Calculated properties

trigonal AuAgI2 in P3_221 by r²SCAN+rVV10 -> unit-cell volume 368.5 Å³, number of formula units Z 3
rhombohedral Mo2V3Al2 in R-3m by HSE12s -> cell volume (hexagonal axes, 21 atoms) 297.7 Å³
CaNi2As2 in I4/mmm by r2SCAN -> cell volume 163.4 Å³, number of atoms in the cell 10
tetragonal GeC in P4_2/mnm by LDA -> unit cell volume 98.46 Å³, number of atoms in the cell 8, volume per atom 12.31 Å³
tetragonal NbTiHfGe in P4mm by MACE-MPA-0 (machine-learned potential) -> cell volume V 71.37 Å³, number of formula units Z 1, volume per atom 17.84 Å³
orthorhombic Ca2Li2SbAs in Pmm2 by PBE -> conventional cell volume (6 atoms) 143.7 Å³
BeGaSiN3 in Cc by r2SCAN -> volume of the conventional unit cell 223.4 Å³, number of formula units Z 4, volume per atom 9.309 Å³
tetragonal Ta2PbO6 in P4/mmm by r2SCAN -> volume of the conventional unit cell (Z = 1) 125.0 Å³, volume per atom 13.89 Å³
rhombohedral Zr5C in R-3m by PET-OMAD-S (machine-learned potential) -> unit cell volume (hexagonal axes) 354.4 Å³, number of formula units Z 3, volume per atom 19.69 Å³
tetragonal ZrCa2O4 in I4/mmm by PET-OMat-S (machine-learned potential) -> cell volume V (Z = 2) 205.4 Å³
B19 PdTi by r2SCAN -> unit cell volume 62.12 Å³, number of atoms in the cell 4
monoclinic Li3Se4 in C2/m by r²SCAN+D4 -> volume of the conventional unit cell (Z = 4) 615.4 Å³